DFT results

Compound & Symmetry & Case & Functional & Remark & Result \\
\hline
W6VO12 & R3, no. 146 & temperature: 300, grain: 50 & Boltzmann equation in r²SCAN & without scattering by spins & mean lattice thermal conductivity at 300 K by the Boltzmann equation in r2SCAN 14.20 W/(m K); lattice thermal conductivity in its worst direction at 300 K by the Boltzmann equation in r2SCAN 11.14 W/(m K); mean lattice thermal conductivity in r2SCAN at 300 K in grains of 50 nm 3.6 W/(m K) \\
pseudobrookite TiSc2O5 & - & temperature: 300 & Boltzmann equation in r²SCAN & - & mean lattice thermal conductivity at 300 K by the Boltzmann equation in r2SCAN 8.97 W/(m K); lattice thermal conductivity in r2SCAN at 300 K in the worst direction 8.12 W/(m K); ratio of the lattice thermal conductivity in r2SCAN at 300 K in the best direction to that in the worst 1.17; mean width of the phonons, as a share of their frequency, in r2SCAN at 300 K 2.5 %; share of the lattice thermal conductivity that is tunnelling between modes at 300 K by the Boltzmann equation in r2SCAN 7.61 % \\
Sc3MoN4 & P-1 & temperature: 300, grain: 20 & Boltzmann equation in r²SCAN & without scattering by electrons & mean lattice thermal conductivity at 300 K by the Boltzmann equation in r2SCAN 20.35 W/(m K); lattice thermal conductivity in its worst direction at 300 K by the Boltzmann equation in r2SCAN 17.77 W/(m K); ratio of the best direction's lattice thermal conductivity to the worst's at 300 K by the Boltzmann equation in r2SCAN 1.30; mean lattice thermal conductivity in r2SCAN at 300 K in grains of 20 nm 5.21 W/(m K) \\
MgTeO4 & P21/c & temperature: 300 & Boltzmann equation in r²SCAN+rVV10 & - & mean lattice thermal conductivity at 300 K by the Boltzmann equation in r2SCAN 20.00 W/(m K); lattice thermal conductivity in its worst direction at 300 K by the Boltzmann equation in r2SCAN 14.49 W/(m K); ratio of the best direction's lattice thermal conductivity to the worst's at 300 K by the Boltzmann equation in r2SCAN 1.84; mean width of the phonons, as a share of their frequency, at 300 K by the Boltzmann equation in r2SCAN 0.90 %; share of the lattice thermal conductivity that is tunnelling between modes at 300 K by the Boltzmann equation in r2SCAN 1.24 % \\
Co3RhSn3Ge3Te6 & R-3 & temperature: 300 & Boltzmann equation in r²SCAN & - & mean lattice thermal conductivity at 300 K by the Boltzmann equation in r2SCAN 3.46 W/(m K); lattice thermal conductivity in its worst direction at 300 K by the Boltzmann equation in r2SCAN 3.34 W/(m K); ratio of the best direction's lattice thermal conductivity to the worst's at 300 K by the Boltzmann equation in r2SCAN 1.11; mean width of the phonons, as a share of their frequency, at 300 K by the Boltzmann equation in r2SCAN 0.67 %; share of the lattice thermal conductivity that is tunnelling between modes at 300 K by the Boltzmann equation in r2SCAN 5.24 % \\
Ag2GaAlTe4 & I-42m & temperature: 300 & Boltzmann equation in r²SCAN+rVV10 & - & mean lattice thermal conductivity at 300 K by the Boltzmann equation in r2SCAN 1.81 W/(m K); lattice thermal conductivity in its worst direction at 300 K by the Boltzmann equation in r2SCAN 1.19 W/(m K); ratio of the best direction's lattice thermal conductivity to the worst's at 300 K by the Boltzmann equation in r2SCAN 1.78; mean width of the phonons, as a share of their frequency, at 300 K by the Boltzmann equation in r2SCAN 3.58 %; share of the lattice thermal conductivity that is tunnelling between modes at 300 K by the Boltzmann equation in r2SCAN 5.80 % \\
LaNa3O3 & R-3, no. 148 & temperature: 300 & Boltzmann equation in r²SCAN & - & mean lattice thermal conductivity at 300 K by the Boltzmann equation in r2SCAN 2.91 W/(m K); lattice thermal conductivity in its worst direction at 300 K by the Boltzmann equation in r2SCAN 2.23 W/(m K); ratio of the best direction's lattice thermal conductivity to the worst's at 300 K by the Boltzmann equation in r2SCAN 1.46; mean width of the phonons, as a share of their frequency, in r2SCAN at 300 K 4.5 %; share of the lattice thermal conductivity that is tunnelling between modes at 300 K by the Boltzmann equation in r2SCAN 15.39 % \\
Ba4PtP2 & I-42d & temperature: 300 & Boltzmann equation in r²SCAN+rVV10 & - & mean lattice thermal conductivity at 300 K by the Boltzmann equation in r2SCAN 1.16 W/(m K); lattice thermal conductivity in its worst direction at 300 K by the Boltzmann equation in r2SCAN 1.12 W/(m K); ratio of the best direction's lattice thermal conductivity to the worst's at 300 K by the Boltzmann equation in r2SCAN 1.11; mean width of the phonons, as a share of their frequency, at 300 K by the Boltzmann equation in r2SCAN 2.37 %; share of the lattice thermal conductivity that is tunnelling between modes at 300 K by the Boltzmann equation in r2SCAN 12.82 % \\
MoSeS & P-3m1 & temperature: 300 & Boltzmann equation in r²SCAN+rVV10 & - & mean lattice thermal conductivity at 300 K by the Boltzmann equation in r2SCAN 45.98 W/(m K); lattice thermal conductivity in its worst direction at 300 K by the Boltzmann equation in r2SCAN 1.11 W/(m K); ratio of the lattice thermal conductivity in r2SCAN with dispersion forces at 300 K in the best direction to that in the worst 61.7; mean width of the phonons, as a share of their frequency, in r2SCAN with dispersion forces at 300 K 0.2 %; share of the lattice thermal conductivity that is tunnelling between modes at 300 K by the Boltzmann equation in r2SCAN 0.18 % \\